With DFT-PBEsol, we obtain for Au₂CrNi [I-4m2] (-2.4% uniaxial strain parallel to [110]) a DOS near E_F (about ±0.4 eV) of 0.877 states/eV per atom, a maximum spin magnetic moment on a single atom of 3.131 Bohr magnetons, an energy difference ΔE with respect to the unstrained lattice of 6.312 meV/atom and a longitudinal stress in uniaxial tension (+) or compression (−) of -6.052 GPa.
Calculations on Ba₄Ir₆O₁₉ [I23] with DFT-r2SCAN (remark: without LO-TO splitting) yield a highest optical phonon frequency at Γ of 702 1/cm.
With DFT-r2SCAN, we obtain for CsO₂Tl [R-3m] (at T = 300 K) a cubic anharmonicity of the forces at classical thermal amplitudes as a percentage of the harmonic term of 24, a percent 4-phonon contribution to τ⁻¹ of heat-carrying phonons of 9 and an off-diagonal contribution to lattice thermal conductivity in percent of 7.
With DFT-r2SCAN, we obtain for SrAl2Te4 [I422] a heat of formation of -1.00 eV atom⁻¹.
Calculations on N₈Na₄U₃Zn [R-3m] with DFT-HSE06 yield a calculated energy band gap of 2.42 eV.
Calculations on the neutral tellurium vacancy (VTe) in Ba₃BiKTe₂ [Cc] with DFT-r2SCAN yield a vacancy-induced change in total magnetic moment of 0.00 Bohr magnetons.
With DFT-r2SCAN, we obtain for In3GaAsPSb2 [Cm] (-1.5% biaxial strain in the (001) plane, other dimensions held) a lowest zone-center optical phonon frequency (negative if imaginary) of 35.43 1/cm.
With r2SCAN+U, we obtain for Cu₂LaO₄ [C2/c] a rigidity modulus of 52 GPa and a Young's modulus (Y) of 141 GPa.
Calculations on AsHgSbSn₃ [P2₁/m] with r2SCAN+SOC yield a calculated energy band gap of 0.00 eV.
With DFT-r2SCAN, we obtain for Co₂Ge₂STe₃ [R3m] (remark: doubtful: two programs disagree under PBEsol) a c of 44.80 Å.
Calculations on the (0001) surface plane of Y₂Zn₁₇ [R-3m] with DFT-r2SCAN yield a surface energy per unit area of 1.17 J/m².
With DFT-r2SCAN, we obtain for CdRhZr₄ [P4/mmm] a maximum ρλ over the transport axes of 34.0 ×10⁻¹⁶ Ω m².
Calculations on PdTa₂Ti₅ [Fmm2] with DFT-r2SCAN yield a Curie-Weiss temperature θ_CW of 13 K.
With r2SCAN+U, we obtain for CoF₆MgNi [P-31c] (at T = 300 K) a lattice thermal conductivity (k_L) of 8.2 W/m·K, an isotopically pure lattice thermal conductivity of 8.3 W/m·K, a polycrystalline lattice thermal conductivity (100 nm grain size) of 5.8 W/m·K, a thermal diffusivity of the lattice of 2.6 mm²/s, a constant-volume heat capacity of 3.14 MJ/(m³ K) and a heat-capacity-weighted anharmonic linewidth (% of frequency) of 1.5.
Calculations on Ge₂HfSi₂Ti₃ [Pm] (+1% uniaxial strain parallel to [001]) with PET-MAD-S 1.6 (machine-learned potential) yield an energy difference ΔE with respect to the unstrained lattice of 0.796 meV/atom and a longitudinal stress in uniaxial tension (+) or compression (−) of 1.595 GPa.
With r2SCAN+rVV10, we obtain for Cs2SrYbSb2 [P-4m2] an energy above the convex hull of 18 meV/atom, a cohesive energy (E_coh) of 2.85 eV atom⁻¹, a mass per unit volume of 4.80 g/cm3 and a SOC-corrected formation energy of -0.949 eV atom⁻¹.
With DFT-r2SCAN, we obtain for CCo₃GeSc [P6/mmm] an unsigned quadrupole coupling constant (QCC) of Ge of 63.5 MHz, a highest-frequency Ge NQR line of 10.6 MHz, a main component V_zz of the EFG tensor at C of -0.12 ×10²¹ V/m² and an asymmetry parameter η of the C EFG tensor of 0.00.
Calculations on electrons in the conduction band of Cu₂Se₂SnTe₂Zn [Fmm2] with r2SCAN + spin-orbit coupling (remark: The undoped crystal's own electrons and holes change the coefficient by 10 μV/K or more up to 10²⁰ per cm³ at 300 K, up to 10²⁰ at 600 K and up to 10²⁰ at 900 K, and the second set's often at heavier doping and lower temperature too. Those values, of which some even have their sign reversed, hang on the overlap, and on giving electrons and holes the same relaxation time. r2SCAN can close a real gap. HSE06 gives these bands a gap of 0.19 eV) yield a maximum PF/τ at 300 K of 2.4 ×10¹⁰ W/(m K² s), a maximum PF/τ at 600 K of 8.9 ×10¹⁰ W/(m K² s) and a maximum PF/τ at 900 K of 18 ×10¹⁰ W/(m K² s).
With r2SCAN+rVV10, we obtain for bcc sodium(110)/fcc copper(111), lattice match 2 a work of interfacial separation of 1.39 J/m², a minimum distance across the interface d_min of 2.71 Å and a V_CPD of -2.03 eV.
With DD-RSH-CAM, we obtain for a tin atom occupying a bismuth lattice site (Sn_Bi) in Bi₆CaO₂₀V₄ [P-1] (Wyckoff position 2i (0.2, 0.71, 0.67)) a transition level ε(-/+) measured from the VBM of 2.84 eV and a transition level ε(-/+) measured down from the CBM of 2.11 eV.
With DFT-PBEsol, we obtain for Pt2SSe [P-4m2] (-1% uniaxial strain along [110]) a lowest zone-center optical phonon frequency (negative if imaginary) of 97.15 1/cm.
Calculations on Zn2CrV3O8 [R-3] with r2SCAN+U yield a phonon cutoff frequency of 700 1/cm, a first moment of the normalized phonon density of states of 383 1/cm, a Debye temperature from the first moment of the phonon density of states of 735 K, a largest gap in the vibrational density of states (VDOS) of 12 1/cm, an E_ZPE of 71.2 meV/atom and a c_v at 298 K of 0.560 J/g·K.
With DFT-PBEsol, we obtain for Ce₃Ge₂Pt₄Si₂ [Immm] (P = 3 GPa) a first-shell Ge bond distance (max.) of 2.451 Å and a ΔV/V_0 of -2.204 %.
With r2SCAN+rVV10, we obtain for C₆H₁₃FO₅ [P2₁] a ΔE(VB1–VB2) of 0.00 eV.
With hybrid HSE06, Reuss's bound at 300 K, we obtain for BCu₂InSe₄ [I-42m] a K_R (300 K, HSE06) of 69.2 GPa.
Calculations on Sr4RhTaO8 [Cmmm] with DFT-r2SCAN yield a mean on-site force constant Φ_ii of Sr of 108 N/m, a mean on-site force constant Φ_ii of Rh of 540 N/m, a mean on-site force constant Φ_ii of Ta of 558 N/m and a mean on-site force constant Φ_ii of O of 193 N/m.
Calculations on a random solid solution of Ni₀.₇₅Pt₀.₂₅Si [Pnma] with DFT-r2SCAN yield an average NN distance d(Ni–Ni) of 2.72 Å, a mean nearest-neighbor Ni–Pt bond distance of 2.75 Å, a mean nearest-neighbor Ni–Si bond distance of 2.37 Å, an average NN distance d(Pt–Pt) of 2.81 Å and a mean nearest-neighbor Pt–Si bond distance of 2.47 Å.
Calculations on SSe₃TeZn₅ [Cm] with DFT-HSE06 yield a calculated energy band gap of 1.99 eV.
Calculations on a tellurium antisite on the cadmium site (TeCd) in ordered Cd₀.₅Zn₀.₅Te [Cm] (2a site at x = 0, y = 0, z = 0, growth conditions giving the lowest defect formation energy) with r2SCAN+rVV10 with HSE06 band edges (remark: further charges may be stable) yield a defect formation energy E^f for a mid-gap Fermi level of 1.34 eV.
With DFT-r2SCAN, we obtain for Sr3Pt3Ga8 [Immm] an electronic density of states N(E_F) with SO coupling of 0.24 per eV per atom.
With DFT-r2SCAN, we obtain for Cu₂Se₃Si [Cmc2₁] (at T = 600 K) a lattice thermal conductivity along the a axis of 1.9 W/m·K, a κ_ph ∥ b of 1.8 W/m·K and a lattice thermal conductivity along [001] of 2.1 W/m·K.
With a dielectric-dependent hybrid + spin-orbit coupling, we obtain for the strontium zirconate/PbZr₀.₂₅Hf₀.₇₅O₃ heterojunction on a (001) Ba₀.₅Pb₀.₅ZrO₃ substrate (remark: this method failed a lab check: barrier for electrons) a CBO (PbZr₀.₂₅Hf₀.₇₅O₃ relative to SrZrO₃) of -1.647 eV.